DFT results

Pm₃₁MgN₃₁S (#107) | DFT (r2SCAN) | cell volume 2132 Å³ | number of formula units Z 2
GaAl2B3N6 (Cm) | PBE+D3(BJ) | volume of the conventional unit cell 213.3 Å³ | number of atoms in the cell 24
Au₃NbTe₄ (#215) | r2SCAN+SOC | conventional cell volume 244.8 Å³ | number of atoms in the cell 8
ScTi₂Si₂ (#127) | DFT (LDA) | volume of the conventional unit cell (Z = 2) 154.5 Å³
ZnHgSn2P3Sb (P1) | hybrid DFT (HSE06) | cell volume 208.5 Å³ | number of atoms in the cell 8
anatase-type ZrO₂ | WC | unit cell volume 170.3 Å³ | number of atoms in the cell 12 | volume per atom 14.19 Å³
TiWCAs (#187) | PET-OMat-S (machine-learned potential) | unit cell volume (8 atoms) 106.7 Å³
HgMgSeTe (#25) | DFT (r2SCAN) | unit cell volume 124.4 Å³ | number of formula units Z 1